{"compound": "Na2HoYSe4", "space_group": "P2/m", "method": "r²SCAN+rVV10", "nearest-neighbour bond length d(Ho–Se) [Å]": 2.85, "nearest-neighbour bond length d(Y–Se) [Å]": 2.86, "nearest-neighbour bond length d(Na–Se) [Å]": 2.99}
{"compound": "LaYCo", "space_group": "Immm", "system": "at 2 GPa", "method": "DFT-r2SCAN", "remark": "without LO-TO splitting", "highest Γ-point phonon frequency [cm-1]": 187}
{"compound": "CaThBr6", "space_group": "Pmma", "system": "holes", "method": "HSE06 + spin-orbit coupling", "Seebeck coefficient at 900 K and a carrier concentration of 1e+18 cm⁻³ [uV/K]": 662, "Seebeck coefficient at 900 K and a carrier concentration of 1e+19 cm⁻³ [uV/K]": 464, "Seebeck coefficient at 900 K and a carrier concentration of 1e+20 cm⁻³ [uV/K]": 269, "Seebeck coefficient at 900 K and a carrier concentration of 1e+21 cm⁻³ [uV/K]": 99}
{"compound": "chalcopyrite MgGeP2", "system": "biaxially strained by -1% in the (100) plane", "method": "DFT-r2SCAN", "remark": "without LO-TO splitting", "highest Γ-point phonon frequency [cm-1]": 394}
{"compound": "Na2MgGeO4", "space_group": "Pc", "method": "DFT-r2SCAN", "static dielectric constant ε0": 5.4}
{"compound": "MgAu deposited on 6H-SiC(000-1)", "method": "DFT-r2SCAN", "interface energy [J m⁻²]": 2.04}
{"compound": "CaPd4Ga2Al", "space_group": "R-3m, no. 166", "system": "(10-10) surface plane, film thickness 3.7 Å", "method": "AM05", "remark": "doubtful", "density of states N(E) averaged over approximately EF ± 0.2 eV [states/eV per atom]": 0.375}
{"compound": "Sc2NiPt3Si4", "space_group": "P-4m2, no. 115", "method": "DFT-r2SCAN", "Fermi-level DOS projected onto Sc 3d orbitals (per eV per Sc atom)": 0.89, "Fermi-level DOS projected onto Ni 3d orbitals (per eV per Ni atom)": 0.44, "Fermi-level DOS projected onto Pt 5d orbitals (per eV per Pt atom)": 0.20, "Fermi-level DOS projected onto Si 3p orbitals (per eV per Si atom)": 0.29}
{"compound": "Sn2TeS6", "space_group": "P-31m, no. 162", "system": "electron carriers", "method": "r²SCAN + spin-orbit coupling", "remark": "The undoped crystal's own electrons and holes change the coefficient by 10 μV/K or more up to 10¹⁸ per cm³ at 900 K, and the second set's often at heavier doping and lower temperature too. Those values hang on the gap, and on giving electrons and holes the same relaxation time. r2SCAN usually makes a gap too narrow. HSE06 gives these bands a gap of 1.36 eV", "Seebeck coefficient at 300 K and a carrier concentration of 1e+18 cm⁻³ [uV/K]": -562, "Seebeck coefficient at 300 K and a carrier concentration of 1e+19 cm⁻³ [uV/K]": -365, "Seebeck coefficient at 300 K and a carrier concentration of 1e+20 cm⁻³ [uV/K]": -182, "Seebeck coefficient at 300 K and a carrier concentration of 1e+21 cm⁻³ [uV/K]": -67}
{"compound": "Th2NAsO", "space_group": "P3m1, no. 156", "system": "biaxially strained by +0.5% in the (0001) plane", "method": "DFT-r2SCAN", "lowest optical-branch frequency at the BZ center (negative for an imaginary mode) [cm-1]": 90.30, "average electronic part of the relative permittivity": 8.590, "n∞ (orientational average)": 2.931}
{"compound": "Cu3GeSe4", "space_group": "I-42m, no. 121", "system": "(102) surface plane", "method": "DFT-r2SCAN", "surface energy [J m⁻²]": 0.48}
{"compound": "RuBi4I2", "space_group": "I4/m, no. 87", "method": "r²SCAN + spin-orbit coupling", "remark": "The undoped crystal's own electrons and holes change the coefficient by 10 μV/K or more up to 10¹⁹ per cm³ at 600 K and up to 10²⁰ at 900 K, and the second set's often at heavier doping and lower temperature too. Those values, of which some even have their sign reversed, hang on the gap, and on giving electrons and holes the same relaxation time. r2SCAN usually makes a gap too narrow. HSE06 gives these bands a gap of 0.83 eV", "number density of carriers of each sign without doping at 600 K [cm^-3]": 9.3e+17, "number density of carriers of each sign without doping at 900 K [cm^-3]": 1.2e+19}
{"compound": "Ti3Ta2N4", "space_group": "C2/m", "system": "at 4 GPa", "method": "DFT-r2SCAN", "Debye temperature ΘD from the average sound velocity [K]": 587.1}
{"compound": "Fe3B2", "space_group": "P4/mbm, no. 127", "method": "DFT-r2SCAN", "G-modulus [GPa]": 159, "modulus of elasticity [GPa]": 388, "lateral contraction ratio ν": 0.22, "mass density [g cm⁻³]": 7.11, "B [GPa]": 232, "universal elastic anisotropy index": 0.23}
{"compound": "KGe2Se4", "space_group": "Cm", "method": "r²SCAN+rVV10 shifted to the HSE06 gap", "calculated absorption edge offset above Eg [eV]": 0.31, "direct absorption onset at α = 10 μm⁻¹ [eV]": 3.03, "optical absorption coefficient for vertical transitions at a wavelength of 589 nm [per μm]": 0.00, "ideal solar cell efficiency for a 0.5 μm thick absorber with direct absorption only [%]": 10.0}
{"compound": "antiperovskite Sc3InN", "space_group": "Pm-3m, no. 221", "system": "(100) surface plane, terminated by ScIn over Sc2N", "method": "DFT-r2SCAN", "work function [eV]": 3.58}
{"compound": "TiRu3P2", "space_group": "Pmc21, no. 26", "method": "DFT-r2SCAN", "nearest-neighbour bond length d(Ru–P) [Å]": 2.23, "nearest-neighbour bond length d(Ti–P) [Å]": 2.58}
{"compound": "BaCo2SnN2", "space_group": "P-1, no. 2", "method": "DFT-r2SCAN", "V/N [A^3/atom]": 18.5}
{"compound": "BaCa2SrNb2O9", "space_group": "P-3m1, no. 164", "method": "DFT-HSE06", "E_form [eV per atom]": -2.91}
{"compound": "a-Ta0.6Si0.4O2.3–GaN interface", "method": "r²SCAN with hybrid band edges", "remark": "a learned potential made the glass; this method failed a lab check: barrier for electrons", "conduction band step from GaN to Ta0.6Si0.4O2.3 [eV]": 1.824}
{"compound": "HfNb2CN2", "space_group": "I4mm, no. 107", "system": "(110) surface plane, film thickness 8.9 Å", "method": "r²SCAN+SOC", "calculated bandgap [eV]": 0.00}
{"compound": "Ir(111)/YTaO4(010)", "method": "r²SCAN+rVV10 with HSE06 band edges", "φBn [eV]": 1.61}
{"compound": "Fe2Al3Si3", "space_group": "P21/c", "system": "dilute P solute", "method": "DFT-r2SCAN", "remark": "it replaces Si; with a chemical potential of 0.0 eV for the replaced atom", "solution enthalpy referenced to the pure solute element [eV]": -0.15}
{"compound": "LaPd2Al4Si", "space_group": "P4/nmm, no. 129", "method": "LAK", "density of states N(E) averaged over approximately EF ± 0.4 eV [states/eV per atom]": 0.324}
{"compound": "KHC2O4", "space_group": "P21/c, no. 14", "method": "r²SCAN+rVV10", "vibrational free energy at 50 K [meV/atom]": 130, "vibrational free energy at 100 K [meV/atom]": 127, "vibrational free energy at 200 K [meV/atom]": 117, "vibrational free energy at 298 K [meV/atom]": 101, "vibrational free energy at 600 K [meV/atom]": 26, "vibrational free energy at 1000 K [meV/atom]": -120}
{"compound": "LaHf2Ir2", "space_group": "I4/mmm", "system": "(103) surface", "method": "DFT-r2SCAN", "work function [eV]": 3.31}
{"compound": "BaAs2", "space_group": "Pc, no. 7", "system": "mobile holes (h⁺)", "method": "r²SCAN + spin-orbit coupling", "remark": "The undoped crystal's own electrons and holes change the coefficient by 10 μV/K or more up to 10¹⁹ per cm³ at 600 K and up to 10²⁰ at 900 K, and the second set's often at heavier doping and lower temperature too. Those values, of which some even have their sign reversed, hang on the gap, and on giving electrons and holes the same relaxation time. r2SCAN usually makes a gap too narrow. HSE06 gives these bands a gap of 0.82 eV", "Seebeck coefficient at 600 K and a carrier concentration of 1e+18 cm⁻³ [uV/K]": 43, "Seebeck coefficient at 600 K and a carrier concentration of 1e+19 cm⁻³ [uV/K]": 498, "Seebeck coefficient at 600 K and a carrier concentration of 1e+20 cm⁻³ [uV/K]": 335, "Seebeck coefficient at 600 K and a carrier concentration of 1e+21 cm⁻³ [uV/K]": 142}
{"compound": "Rb2ScV3F12", "space_group": "R-3m, no. 166", "method": "DFT-HSE06", "calculated bandgap [eV]": 0.00}
{"compound": "CdMn2UO6", "space_group": "P1, no. 1", "method": "r²SCAN+U+rVV10", "E_form [eV per atom]": -2.40}
{"compound": "Zr6C2ON3", "space_group": "C2/m, no. 12", "method": "DFT-r2SCAN", "small-sphere absorption in water over the 400–700 nm range [μm²/μm³]": 44, "small-sphere absorption in water over the 700–1350 nm range [μm²/μm³]": 2.8}
{"compound": "Rb2Te5", "space_group": "C2/m, no. 12", "system": "(110) surface plane, film thickness 6.7 Å", "method": "DFT-r2SCAN", "E_vac − E_CBM [eV]": 2.63}
{"compound": "FeTe3O7Br", "space_group": "P21/c, no. 14", "method": "DFT-HSE06", "calculated bandgap [eV]": 2.81}